First-principles data

[derived from the RPA on the spins' coupling (on r2SCAN+U's orbitals)] BaCoO2 (P3121): lead of the best antiparallel order over parallel spins by the RPA = 68 meV per magnetic atom
[derived from the RPA on the spins' coupling (on r2SCAN+U's orbitals)] Mn5(TeO3)4Cl2 (P21/c): lead of the best antiparallel order over parallel spins by the RPA = 13 meV per magnetic atom